| formula | space group | functional | result |
|---|---|---|---|
| Pd7Au | No. 225 | r²SCAN | conventional cell volume (32 atoms) 489.0 Å³ |
| Ba4LiAg3Hf2S10 | No. 1 | PBEsol | conventional cell volume 468.4 Å³; number of formula units Z 1 |